First-principles data

According to r²SCAN+rVV10, C12H12Br2CdN4O6 (Fdd2) has a 2p-projected electron count per N site in the occupied bands of 2.1, a N 2p-band center vs. VBM (occupied states) of -7.33 eV, a 1s-projected electron count per H site in the occupied bands of 0.7, a H 1s-band center vs. VBM (occupied states) of -5.49 eV, a 4p-projected electron count per Br site in the occupied bands of 5.6 and a Br 4p-band center vs. VBM (occupied states) of -1.18 eV.
At the r2SCAN level, stannite-type CuZn2GaSe4 shows a 4p-projected electron count per Ga site in the occupied bands of 1.7, a 4p-projected electron count per Se site in the occupied bands of 4.9 and a Se 4p-band center vs. VBM (occupied states) of -3.39 eV.